Computed values

Formula & Space group & Method & Re(ε) at 633 nm & Imaginary permittivity ε″ at 633 nm \\
\hline
Ni2AlSi3 & C2221 & DFT-r2SCAN & 10 & 15 \\
rhombohedral Sr3Pd7Cu2 & R-3m, #166 & DFT-r2SCAN & -3.1 & 22 \\
Sc4GaC2Bi & P-6m2 & DFT-r2SCAN & 0.28 & 15 \\
tetragonal SrMg2Zn4 & I4/mmm, #139 & DFT-r2SCAN & -19 & 30 \\
SrPd2Sb & Pnma & DFT-r2SCAN & 6.7 & 17 \\
tetragonal CaTi4Ir5 & P4/mmm, #123 & DFT-r2SCAN & 13 & 27 \\
Nb2CAs MAX phase & P63/mmc & DFT-r2SCAN & -1.6 & 22 \\
tetragonal Sr2Rh3IrGa4 & P-4m2, #115 & DFT-r2SCAN & -8.1 & 20 \\
tetragonal LaCr2C2 & I4/mmm, #139 & DFT-r2SCAN & -4.8 & 19 \\
orthorhombic Hf3TaNi2 & Fmm2, #42 & DFT-r2SCAN & -7.9 & 24 \\
tetragonal Pd5TlSe & P4/mmm, #123 & DFT-r2SCAN & -6.3 & 22 \\
orthorhombic Y2In5Sn & Pbam, #55 & DFT-r2SCAN & -17 & 26 \\
Ra3Bi2MgO9 & P-3m1 & DFT-r2SCAN & 4.5 & 1.7 \\
Zr2FeCo & Fm-3m & DFT-r2SCAN & 8.7 & 25 \\
tetragonal Hf3In & I4/mmm, #139 & DFT-r2SCAN & 4.4 & 20 \\
rhombohedral BaCu2In & R-3m, #166 & DFT-r2SCAN & -8.7 & 10 \\